Within r²SCAN+U, monoclinic La₂FeGaO₆ (space group No. 14) is found to have a heat capacity at constant volume (50 K) of 33 J/(mol K), a heat capacity at constant volume (100 K) of 89 J/(mol K), a heat capacity at constant volume (200 K) of 167 J/(mol K), a heat capacity at constant volume (298 K) of 203 J/(mol K), a heat capacity at constant volume (600 K) of 236 J/(mol K) and a heat capacity at constant volume (1000 K) of 244 J/(mol K).
orthorhombic Ba₃Ti₂O₇ (space group No. 42) was studied in DFT (r2SCAN), where its heat capacity at constant volume (50 K) equals 47 J/(mol K), its heat capacity at constant volume (100 K) equals 116 J/(mol K), its heat capacity at constant volume (200 K) equals 206 J/(mol K), its heat capacity at constant volume (298 K) equals 246 J/(mol K), its heat capacity at constant volume (600 K) equals 283 J/(mol K) and its heat capacity at constant volume (1000 K) equals 294 J/(mol K).
Within DFT (r2SCAN), Pd13Te3 (space group Fd-3m) is found to have a heat capacity at constant volume (50 K) of 187 J/(mol K), a heat capacity at constant volume (100 K) of 314 J/(mol K), a heat capacity at constant volume (200 K) of 374 J/(mol K), a heat capacity at constant volume (298 K) of 387 J/(mol K), a heat capacity at constant volume (600 K) of 397 J/(mol K) and a heat capacity at constant volume (1000 K) of 398 J/(mol K).
Within DFT (r2SCAN), tetragonal SbBO₄ (space group No. 141) is found to have a heat capacity at constant volume (50 K) of 5.4 J/(mol K), a heat capacity at constant volume (100 K) of 25.2 J/(mol K), a heat capacity at constant volume (200 K) of 63.0 J/(mol K), a heat capacity at constant volume (298 K) of 90.0 J/(mol K), a heat capacity at constant volume (600 K) of 127.8 J/(mol K) and a heat capacity at constant volume (1000 K) of 141.0 J/(mol K).
MnTeSe4 (space group C2/m) was studied in r²SCAN+rVV10, where its heat capacity at constant volume (50 K) equals 57.6 J/(mol K), its heat capacity at constant volume (100 K) equals 108.6 J/(mol K), its heat capacity at constant volume (200 K) equals 136.8 J/(mol K), its heat capacity at constant volume (298 K) equals 143.4 J/(mol K), its heat capacity at constant volume (600 K) equals 148.2 J/(mol K) and its heat capacity at constant volume (1000 K) equals 148.8 J/(mol K).
Ba2AuScO4 (space group P4/mmm) was studied in DFT (r2SCAN), where its heat capacity at constant volume (50 K) equals 53.6 J/(mol K), its heat capacity at constant volume (100 K) equals 101.6 J/(mol K), its heat capacity at constant volume (200 K) equals 149.6 J/(mol K), its heat capacity at constant volume (298 K) equals 170.4 J/(mol K), its heat capacity at constant volume (600 K) equals 190.4 J/(mol K) and its heat capacity at constant volume (1000 K) equals 196.0 J/(mol K).
Within r²SCAN+rVV10, Ag2TeS (space group Cmc21) is found to have a heat capacity at constant volume (50 K) of 50.4 J/(mol K), a heat capacity at constant volume (100 K) of 76.0 J/(mol K), a heat capacity at constant volume (200 K) of 92.0 J/(mol K), a heat capacity at constant volume (298 K) of 96.0 J/(mol K), a heat capacity at constant volume (600 K) of 98.8 J/(mol K) and a heat capacity at constant volume (1000 K) of 99.6 J/(mol K).
chalcopyrite zinc silicon phosphide (ZnSiP2) (space group No. 122) was studied in DFT (r2SCAN), where its heat capacity at constant volume (50 K) equals 14.8 J/(mol K), its heat capacity at constant volume (100 K) equals 37.6 J/(mol K), its heat capacity at constant volume (200 K) equals 69.2 J/(mol K), its heat capacity at constant volume (298 K) equals 83.2 J/(mol K), its heat capacity at constant volume (600 K) equals 95.2 J/(mol K) and its heat capacity at constant volume (1000 K) equals 98.0 J/(mol K).
cubic Co₂HfAl (space group No. 225) was studied in DFT (r2SCAN), where its heat capacity at constant volume (50 K) equals 15.6 J/(mol K), its heat capacity at constant volume (100 K) equals 50.0 J/(mol K), its heat capacity at constant volume (200 K) equals 81.6 J/(mol K), its heat capacity at constant volume (298 K) equals 90.8 J/(mol K), its heat capacity at constant volume (600 K) equals 97.6 J/(mol K) and its heat capacity at constant volume (1000 K) equals 98.8 J/(mol K).
orthorhombic Mn₂Al₄Si₅O₁₈ (space group No. 66) was studied in r²SCAN+U, where its heat capacity at constant volume (50 K) equals 58 J/(mol K), its heat capacity at constant volume (100 K) equals 174 J/(mol K), its heat capacity at constant volume (200 K) equals 348 J/(mol K), its heat capacity at constant volume (298 K) equals 461 J/(mol K), its heat capacity at constant volume (600 K) equals 624 J/(mol K) and its heat capacity at constant volume (1000 K) equals 682 J/(mol K).
cubic thulium dihydride (TmH2) (space group No. 225) was studied in DFT (r2SCAN), where its heat capacity at constant volume (50 K) equals 12.0 J/(mol K), its heat capacity at constant volume (100 K) equals 20.4 J/(mol K), its heat capacity at constant volume (200 K) equals 24.9 J/(mol K), its heat capacity at constant volume (298 K) equals 32.1 J/(mol K), its heat capacity at constant volume (600 K) equals 54.3 J/(mol K) and its heat capacity at constant volume (1000 K) equals 65.7 J/(mol K).
Within r²SCAN+rVV10, monoclinic Al(OH)₂At·2H₂O (space group No. 15) is found to have a heat capacity at constant volume (50 K) of 37 J/(mol K), a heat capacity at constant volume (100 K) of 70 J/(mol K), a heat capacity at constant volume (200 K) of 128 J/(mol K), a heat capacity at constant volume (298 K) of 166 J/(mol K), a heat capacity at constant volume (600 K) of 216 J/(mol K) and a heat capacity at constant volume (1000 K) of 242 J/(mol K).
cubic BaAuGa (space group No. 198) was studied in DFT (r2SCAN), where its heat capacity at constant volume (50 K) equals 42.6 J/(mol K), its heat capacity at constant volume (100 K) equals 61.8 J/(mol K), its heat capacity at constant volume (200 K) equals 70.8 J/(mol K), its heat capacity at constant volume (298 K) equals 72.9 J/(mol K), its heat capacity at constant volume (600 K) equals 74.4 J/(mol K) and its heat capacity at constant volume (1000 K) equals 74.7 J/(mol K).
orthorhombic K₃AuSn₄ (space group No. 59) was studied in DFT (r2SCAN), where its heat capacity at constant volume (50 K) equals 117.6 J/(mol K), its heat capacity at constant volume (100 K) equals 170.4 J/(mol K), its heat capacity at constant volume (200 K) equals 191.2 J/(mol K), its heat capacity at constant volume (298 K) equals 196.0 J/(mol K), its heat capacity at constant volume (600 K) equals 198.4 J/(mol K) and its heat capacity at constant volume (1000 K) equals 199.2 J/(mol K).
Within DFT (r2SCAN), rhombohedral CoNiSi₄ (space group No. 166) is found to have a heat capacity at constant volume (50 K) of 9.6 J/(mol K), a heat capacity at constant volume (100 K) of 44.4 J/(mol K), a heat capacity at constant volume (200 K) of 102.0 J/(mol K), a heat capacity at constant volume (298 K) of 124.8 J/(mol K), a heat capacity at constant volume (600 K) of 142.8 J/(mol K) and a heat capacity at constant volume (1000 K) of 147.0 J/(mol K).
Within DFT (r2SCAN), hexagonal GdFe₄B (space group No. 191) is found to have a heat capacity at constant volume (50 K) of 24.0 J/(mol K), a heat capacity at constant volume (100 K) of 70.8 J/(mol K), a heat capacity at constant volume (200 K) of 115.2 J/(mol K), a heat capacity at constant volume (298 K) of 131.4 J/(mol K), a heat capacity at constant volume (600 K) of 144.6 J/(mol K) and a heat capacity at constant volume (1000 K) of 147.6 J/(mol K).